First-principles data

Calculations on K2UBr4Cl2 in C2/m, #12 with hybrid DFT (HSE06) yield a calculated smallest direct gap of 3.07 eV.
With MS0, we obtain for Zr2GaC in P63/mmc an atomic volume of 17 A^3/atom.
With r2SCAN+rVV10, we obtain for Ce5CmP6 in C2/m a magnetic moment per Cm site of 6.77 μ_B.
Calculations on Ba2CN2Br2 in C2/m (-1% biaxial strain in the (001) plane) with DFT (r2SCAN) yield a low-frequency dielectric constant of 8.